Simulation summary

Calculations on Ir2Nb2La (I4/mmm, tetragonal) with r2SCAN yield a reflectivity for light of wavelength 450 nm of 49 %, a reflectivity for light of wavelength 550 nm of 52 %, a reflectivity for light of wavelength 633 nm of 52 % and a reflectivity for light of wavelength 650 nm of 52 %.
Calculations on Ti3Fe9O16 (P-1, triclinic) with r2SCAN+U yield an electron effective mass of 41.00 m0.
With r2SCAN+rVV10, we obtain for Ag2Y2Te3Se (Cm, monoclinic) (T = 300 K) a frequency ω at which the normalized cumulative κL reaches 50% of 23 1/cm and a frequency ω at which the normalized cumulative κL reaches 90% of 134 1/cm.
With HSE06, we obtain for HgCa2P2 (I4/mmm, tetragonal) a mean atomic volume of 27.5 A^3/atom.
Calculations on C15H17N5O2 (P-1, triclinic) with r2SCAN+rVV10 yield a mean atomic volume of 9.1 A^3/atom.
Calculations on hexagonal Mg(0001) on top of β-Mo2N(100), coincidence cell 3 with r2SCAN+rVV10 yield a W_sep of 2.44 J m-2, a shortest distance across the interface of 2.19 Å and a work function of Mg minus that of Mo2N of -0.195 eV.
Calculations on GaCr2W (P4/mmm, tetragonal) with r2SCAN with spin–orbit coupling yield an orbital moment per Cr atom (M ∥ a) of -0.022 μB.
With r2SCAN, we obtain for CrAgO3F (C2/m, monoclinic) a frequency of the most intense IR-active phonon of 922 1/cm, an integrated molar absorption coefficient of the strongest IR band of 573 km/mol, a total infrared absorption intensity of 1907 km/mol and a highest polar LO phonon frequency of 1018 1/cm.
Calculations on Au3GeP7 (P21/m) with r2SCAN yield a mean atomic volume of 18.6 A^3/atom.
Calculations on lithium zinc arsenide (P4/nmm, tetragonal) with LDA yield a formation energy from the elements of -0.46 eV/atom.
Calculations on Y2Zr2O2N2I3F (C2/m) with diffusion Monte Carlo on cohesion (with LDA's fixed nodes) yield a DMC cohesive energy of 6.03 eV/atom.
Calculations on BaSr3Pd (I4mm) with HSE06 yield an average DOS within approximately ±0.2 eV of the Fermi level of 0.625 states/eV per atom, a Voigt–Reuss–Hill shear modulus of 9.66 GPa, a Young's modulus (Voigt–Reuss–Hill average) of 23.62 GPa, an elastic stiffness c11 of 31.36 GPa, an elastic stiffness c12 of 9.53 GPa and an elastic stiffness c13 of 7.13 GPa.
Calculations on NbTaLa2O8 (C2, monoclinic) with evGW0@r2SCAN yield a calculated direct gap Eg,dir of 6.125 eV.
With r2SCAN+rVV10, we obtain for ReRb2Br5F (I4mm, tetragonal) an E(VB) − E(VB−1) in the spin channel of the valence-band maximum of 0.12 eV.
With r2SCAN+rVV10, we obtain for Au3BaAs3 (Pm-3n, cubic) a bare plasma frequency ωpl of 3.09 eV, a Fermi velocity vF (rms) of 5.23 ×10⁵ m/s and an electrical resistivity times electron MFP of 28.9 ×10⁻¹⁶ Ω m².
With r2SCAN, we obtain for CuNiScY (Amm2, orthorhombic) an unscreened Drude plasma frequency ħω_p of 3.95 eV, an unscreened plasma energy (minimum over polarisation directions) of 3.00 eV, a lowest plasmon excitation energy of 13.11 eV, a −ε′/ε″ (633 nm) of 0.32, an αs (opaque sample) of 39 % and a T_lum (film thickness 10 nm) of 30 %.
With r2SCAN+rVV10, we obtain for the 121Sb Mössbauer spectrum of RhCa2Sb2 (C2/m, monoclinic) a mean IS (vs. InSb) of 1.07 mm/s.
Calculations on MnSi4P4 (P1, triclinic) with r2SCAN yield a Si–P nearest-neighbor distance of 2.22 Å and a Mn–P nearest-neighbor distance of 2.31 Å.
Calculations on WNbZr (Imma, orthorhombic) with HSE06 yield an average DOS within approximately ±0.4 eV of the Fermi level of 0.952 states/eV per atom.
Calculations on BiSe2 (C2/m) with r2SCAN shifted to the HSE06 gap with spin–orbit coupling yield an index of refraction at 589 nm for light polarized 8° from the c-axis of 3.64, a refractive index along the b axis at 589 nm of 3.48 and a refractive index (589 nm, nearly ⊥ bc plane) of 4.57.
Calculations on Au2LaSrP2 (P-3m1, trigonal) (-3.6% uniaxial deformation along [11-20]) with WC yield an average DOS within approximately ±0.2 eV of the Fermi level of 0.339 states/eV per atom, an elastic strain energy of 13.07 meV per atom and a uniaxial tensile stress (negative in compression) of -5.170 GPa.
Calculations on the point defect Cl_O (site 2 of 4) in MnCaGe2O7 (C2, monoclinic) (1 in every 21 substituted) with LDA yield a M_tot per cell of 10 μB and a highest spin magnetic moment among all atomic sites of 3.394 μB.
With r2SCAN, we obtain for the neutral point defect V_Ga in Ga8Pt7CoTa8 (F-43m, cubic) a vacancy-induced Δμ_tot of 0.00 μB.
With r2SCAN, we obtain for full-Heusler Co2ScGe a largest atomic magnetic moment of 1.15 μB, a Js of 0.00 T, an absolute spin polarisation at the Fermi level of 0.00 % and a ferromagnetic stabilization energy relative to the lowest competing magnetic order of -31 meV per magnetic atom.
Calculations on Al2YSi2 (10-13) (P-3m1, trigonal) with r2SCAN yield a surface energy σ of 0.89 J m-2.
With r2SCAN+U, we obtain for V2URbO8 (P-3m1, trigonal) an in-plane (ab) electron effective mass of 1.2 m0.
With r2SCAN+U+rVV10, we obtain for FeAgNaCl5 (C2/c, monoclinic) an E above hull of 71 meV per atom and a calculated density of 2.93 g/cm^3.
With r2SCAN with HSE06 band edges, we obtain for the point defect V_Ba in Ba2Si5N8 (Pmn2_1, orthorhombic) (Wyckoff position 2a (0, 0.12, 0)) (remark: further charges may be stable) a no. of unpaired e⁻ (charge +2) of 0.00, a no. of unpaired e⁻ (charge -1) of 1 and a no. of unpaired e⁻ (charge -2) of 0.00.
Calculations on MgNiSi2O6 (C2/c) with r2SCAN+U yield a ⟨V_Bader⟩(Mg) of 4.8 Å³, a ⟨V_Bader⟩(Ni) of 8.6 Å³, a ⟨V_Bader⟩(Si) of 2.8 Å³ and a ⟨V_Bader⟩(O) of 13.6 Å³.
With r2SCAN+U, we obtain for Cu3BaNa4F12 (Im-3, cubic) a ⟨V_Bader⟩(Na) of 7.3 Å³, a ⟨V_Bader⟩(Ba) of 23.3 Å³, a ⟨V_Bader⟩(Cu) of 11.3 Å³ and a ⟨V_Bader⟩(F) of 14.3 Å³.
Calculations on Y2Mo2C3 (C2/m) with r2SCAN yield a G of 106 GPa, an E-modulus of 262 GPa, a Poisson ratio of 0.23, a calculated density of 6.49 g/cm^3, a hydrostatic bulk modulus of 161 GPa and an AU of 0.29.
With r2SCAN, we obtain for Bi2La2O7 (P2_1, monoclinic) an E above hull of 61 meV per atom, an atomisation energy per atom of 5.23 eV/atom, a calculated density of 7.77 g/cm^3 and a formation energy E_f calculated with spin–orbit coupling (SOC) of -2.209 eV/atom.